Computed values

| crystal | space group | functional | volume of the conventional unit cell (Z = 4) [Å³] | volume per atom [Å³] |
|---|---|---|---|---|
| Pd2Ag5 | C2/c | EAM (force field) | 458.5 | 16.37 |